* corundum-type V₂O₃ [R-3c, rhombohedral]: HSE12 (remark: other calculations of this phase find no net moment) magnetic moment 4.0 μB per formula unit
* Nb2VMn6 [Cm]: r2SCAN (remark: the magnetic order is undecided) magnetic moment per formula unit 0.00 μB
* A15 V₃Ga: PBE total magnetic moment per formula unit 0.7 μB
* Ni₄Ge₃P₉ [R3, rhombohedral]: r2SCAN magnetic moment 0.00 μB per formula unit
* NiZn6 [Cmcm]: r2SCAN net magnetic moment 0.00 μB/formula unit
* NaTlSe₂ [I-42d, tetragonal]: PBE net magnetisation 0.00 μB per formula unit
* Pb₆Te₅ [C2/m, monoclinic]: r2SCAN+rVV10 total magnetic moment 0.00 μB/formula unit
* antiperovskite Li₃OCl: r2SCAN total spin moment per formula unit 0.00 μB
* CoIrAl [F-43m, cubic]: r2SCAN (remark: another spin order may be lower) total magnetic moment 2.37 μB/formula unit
* Li₂ThTe₃ [R-3, rhombohedral]: r2SCAN+rVV10 net magnetic moment per f.u. 0.00 Bohr magnetons
* Cs₂U₃O₈(TeO₃)₂ [P-1, triclinic]: r2SCAN total magnetic moment 0.00 μB/formula unit
* Mn₂GaBi₃ [P-4m2, tetragonal]: PBEsol (remark: another spin order may be lower) magnetic moment 6.34 μB/formula unit